{"compound": "CoMg₂O₃", "space_group": "#71", "method": "r2SCAN", "formation enthalpy [eV atom⁻¹]": -2.32}
{"compound": "dolomite C₂CaMgO₆", "space_group": "#148", "system": "ε_biax = -1% in the (0001) plane", "method": "PBEsol", "a [Å]": 4.770, "lattice parameter c [Å]": 16.03, "calculated density [g/cm^3]": 2.908, "mean nearest-neighbor separation [Å]": 1.476, "d_min(Mg–first shell) [Å]": 2.070, "longest center-to-vertex distance in the Mg coordination polyhedron [Å]": 2.070, "measured": "unstrained C2CaMgO6 (dolomite, R-3): a = 4.808, c = 16.01 Å, density = 2.86 g/cm³ (298 K, specific gravity)"}
{"compound": "AlFeIr₂", "space_group": "#225", "method": "r2SCAN", "total magnetic moment per atom [μB/atom]": 1.14}
{"compound": "GeYbZn", "space_group": "#194", "method": "r2SCAN", "bulk modulus [GPa]": 60}